[DFT-r2SCAN] Nb8Ge (Fmmm): cell volume V (36 atoms) = 636.8 Å³, volume per atom = 17.69 Å³